{"compound": "Y4MnSe7", "space_group": "Cm, #8", "method": "r2SCAN+rVV10", "mean Bader charge on yttrium atoms [e]": 1.96, "mean Bader charge on manganese atoms [e]": 1.21, "mean Bader charge on selenium atoms [e]": -1.29}
{"compound": "Al4PAs2Sb", "space_group": "P-42m, #111", "system": "+2.4% strain applied along the [110] axis", "method": "r2SCAN meta-GGA", "average lateral strain [%]": -0.594}
{"compound": "Ca2MgPtO6", "space_group": "P21/c", "method": "r2SCAN meta-GGA", "average Ca vibrational frequency ωav [1/cm]": 198, "average Mg vibrational frequency ωav [1/cm]": 321, "average Pt vibrational frequency ωav [1/cm]": 202, "average O vibrational frequency ωav [1/cm]": 412}
{"compound": "Ba2SeH2", "space_group": "P-3m1, #164", "system": "2 GPa", "method": "r2SCAN meta-GGA", "lowest zone-centre optic mode frequency (negative when imaginary) [1/cm]": 75.59, "average electronic part of the relative permittivity": 4.169, "orientationally averaged refractive index in the long-wavelength limit": 2.042, "extraordinary minus ordinary refractive index": -0.006}
{"compound": "AuSbO4", "space_group": "C2/c, #15", "method": "DFT (PBEsol)", "B0 [GPa]": 38}
{"compound": "Cr(PO4)F", "space_group": "C2/c, #15", "method": "HSE06 hybrid DFT", "largest sphere-integrated Cr moment magnitude [μB]": 1.73}
{"compound": "(001)-oriented GaAlP2 surface", "space_group": "P-4m2, #115", "system": "top layer half a plane of Ga, then P, from the bulk band edges", "method": "HSE06 hybrid DFT", "surface electron affinity [eV]": 3.3}
{"compound": "Sr2CaIrO6", "space_group": "P21/c, #14", "method": "r2SCAN meta-GGA", "electron effective mass [mₑ]": 1.20}
{"compound": "SrUO4", "space_group": "R-3m", "method": "r2SCAN meta-GGA", "energy spacing of the two uppermost valence bands [eV]": 0.16}
{"compound": "Sc8AsP3Te4", "space_group": "R-3m, #166", "method": "r2SCAN meta-GGA", "bare conduction-electron plasma energy Ep [eV]": 3.50, "lowest unscreened intraband plasma energy over electric-field directions [eV]": 2.14, "energy of the lowest plasmon mode [eV]": 17.18, "solar absorptance of an opaque sample [%]": 61, "luminous transmittance T_lum for a 10 nm thin film [%]": 44, "width of the hyperbolic frequency range [eV]": 0.39}
{"compound": "Hf4BTe5", "space_group": "C2/m", "method": "r2SCAN+rVV10", "Vzz at the B nucleus [×10²¹ V/m²]": -0.33, "EFG asymmetry parameter η at the B site": 0.38, "B quadrupolar coupling constant CQ (absolute value) [MHz]": 0.328, "highest ν_NQR(B) [MHz]": 0.168}
{"compound": "TiRh3Al2", "space_group": "P4/mmm, #123", "method": "r2SCAN meta-GGA", "λ at the reflectance dip [nm]": 520, "reflectivity at the dip [%]": 39}
{"compound": "C12H16CaK2N12O16", "space_group": "C2/m, #12", "system": "point defect Ca_K", "method": "r2SCAN+rVV10 with HSE06 band edges", "remark": "further charges may be stable", "E_ZPL (hole capture, initial charge 0) [eV]": 4.61, "Franck–Condon relaxation energy on hole trapping by the 0 charge state [eV]": 1.87, "mean phonon energy of the q → q + 1 hole-capture transition with q = 0 [meV]": 119, "lower bound on the Huang–Rhys factor S for hole capture in charge state 0": 15.7, "classical nonradiative hole-trapping barrier (defect charge 0 before capture) [eV]": 1.00, "peak emission energy Eem for hole capture at charge 0 (if radiative) [eV]": 2.74}
{"compound": "Fr2NiVS4", "space_group": "Fddd", "method": "r2SCAN+rVV10 shifted to the HSE06 gap", "RI (long-wavelength limit)": 2.24, "electronic contribution to the dielectric constant": 5.02, "RI at 589 nm": 2.35, "long-wavelength refractive-index anisotropy": 0.407, "birefringence at 589 nm": 0.468, "direct absorption edge (α = 1 μm⁻¹) [eV]": 1.96}
{"compound": "SrCo(PO4)2", "space_group": "C2/m", "method": "r2SCAN + spin-orbit coupling", "magnetic anisotropy constant K [MJ/m³]": 0.15, "MAE [meV per magnetic atom]": 0.13}
{"compound": "NaScCu2P2", "space_group": "P-3m1", "method": "r2SCAN meta-GGA", "heat of formation [eV per atom]": -0.8}
{"compound": "BaCu2SnS4", "space_group": "P3121, #152", "method": "HSE06 hybrid DFT", "HSE06 BTE lattice thermal conductivity κL in the best-conducting direction at 300 K [W m⁻¹ K⁻¹]": 1.57}
{"compound": "Al2Mo3O12", "space_group": "Pbcn", "system": "O vacancy, site 8d at 0.24 0.18 0.49", "method": "DD-RSH-CAM", "(+2/+1) defect level above the top of the valence band [eV]": 3.58, "(+2/+1) defect level below the bottom of the conduction band [eV]": 3.89, "(+1/0) defect level above the top of the valence band [eV]": 5.86, "(+1/0) defect level below the bottom of the conduction band [eV]": 1.61}
{"compound": "Sn3Sb8", "space_group": "R-3m, #166", "method": "r2SCAN+rVV10", "(ρλ)_max (worst transport axis) [×10⁻¹⁶ Ω m²]": 59.3}
{"compound": "Lu3(SeO3)4F", "space_group": "P63, #173", "method": "r2SCAN meta-GGA", "ratio of bulk modulus to shear modulus": 1.83, "vl [km s⁻¹]": 3.92, "sound velocity vT (shear mode) [km s⁻¹]": 2.21, "average speed of sound [km s⁻¹]": 2.45, "Debye temperature θD [K]": 296, "κ_min [W m⁻¹ K⁻¹]": 0.76}
{"compound": "amorphous Al53Ti47 oxide", "method": "r2SCAN+rVV10", "remark": "a learned potential made the glass", "harmonic specific heat at 500 K [J/(g K)]": 0.902, "harmonic specific heat at 600 K [J/(g K)]": 0.944}
{"compound": "CsIrSe2", "space_group": "P63/mmc, #194", "method": "optB88-vdW", "heat of formation [eV per atom]": -0.6}
{"compound": "Na2Al2Si3O10·2H2O", "space_group": "Fdd2", "method": "r2SCAN meta-GGA", "phonon frequency ω of the mode with the highest Raman intensity [1/cm]": 3467, "percentage of the total Raman spectral area in the strongest line": 15, "Raman efficiency of the strongest peak [×10⁻⁹ per cm per sr]": 14, "sum of the scattering efficiencies of all Raman lines [×10⁻⁹ per cm per sr]": 90, "Tr(ε∞)/3": 2.20}
{"compound": "Tl2SiS3", "space_group": "P-1, #2", "method": "r2SCAN+rVV10", "root-mean-square displacement of Tl along one axis at 298 K [angstrom]": 0.187, "root-mean-square displacement of Si along one axis at 298 K [angstrom]": 0.134, "root-mean-square displacement of S along one axis at 298 K [angstrom]": 0.156}